First-principles data

formula; space group; method; result
Na3AuS2; R32; hybrid DFT (HSE06); unit-cell volume (hexagonal axes, Z = 3) 537.9 Å³
Ca2CuWO6; P21/c; DFT (r2SCAN); "unit-cell volume 231.6 Å³; number of formula units Z 2"
Ni2CuAuSn8; I4/mmm; PET-OMat-S (machine-learned potential); "unit-cell volume 545.3 Å³; number of formula units Z 2"
V2TiWS8; Pmm2; r2SCAN+D3(BJ); "unit-cell volume 214.9 Å³; number of formula units Z 1"
La2RhPtP2; P-6m2; DFT (r2SCAN); "unit-cell volume 125.6 Å³; number of atoms in the cell 6; volume per atom 20.93 Å³"
V2MnRu4Sn; P4/mmm; DFT (r2SCAN); unit-cell volume (Z = 1) 114.2 Å³
YPbAsI2; P-6m2; optB88-vdW; "unit-cell volume 226.1 Å³; number of formula units Z 1"
MgY3Pd2CuAl2; Amm2; PET-MAD-S 1.6 (machine-learned potential); "unit-cell volume 366.4 Å³; number of formula units Z 2"
YNiTe2; P2/m; r2SCAN+rVV10; "unit-cell volume 206.6 Å³; number of formula units Z 2"
HfSn2O6; P-3m1; DFT-PBEsol; unit-cell volume (Z = 1) 97.82 Å³
fluorite-type SiO2; Fm-3m; rSCAN; "unit-cell volume 92.68 Å³; number of atoms in the cell 12"
Ti5C2N3; R-3m; PET-MAD-S 1.6 (machine-learned potential); "unit-cell volume (hexagonal axes) 294.6 Å³; number of formula units Z 3"
Al2SeS; P-3m1; PBE+D4; "unit-cell volume 183.1 Å³; number of formula units Z 2"
cubic perovskite CsCaCl3; -; BLYP; "unit-cell volume 170.9 Å³; number of atoms in the cell 5; volume per atom 34.19 Å³"
ordered Cd0.25Zn0.75Te; P-43m; DFT-PBEsol; "unit-cell volume 235.9 Å³; number of atoms in the cell 8"
Li2SiSe3; Cc; SevenNet-l3i5 (machine-learned potential); "unit-cell volume 568.3 Å³; number of formula units Z 4"